Simulation summary

- AgNbRu (space group P63/mmc), in the unit cell of NbCuAg: MACE-MPA-0 (machine-learned potential) lowest q = 0 optical phonon frequency ν_opt (minus sign if imaginary) -54.61 cm-1
- Te2O3F2 (space group P-1): HSE06+D3(BJ) lowest q = 0 optical phonon frequency ν_opt (minus sign if imaginary) 77.88 cm-1
- Al3AsP2 (space group P-4m2), P = 3 GPa: PBEsol lowest q = 0 optical phonon frequency ν_opt (minus sign if imaginary) 71.96 cm-1, average lattice thermal conductivity at room temperature 33.02 W/m·K, in-plane (⊥ c) lattice thermal conductivity at room temperature 38.60 W/m·K, lattice contribution to the c-axis thermal conductivity at room temperature 21.85 W/m·K, average lattice thermal conductivity of the isotopically pure crystal at room temperature 33.02 W/m·K
- LaCu4In (space group F-43m), +2% biaxial strain in the (001) plane, other dimensions held: PBEsol lowest q = 0 optical phonon frequency ν_opt (minus sign if imaginary) 94.77 cm-1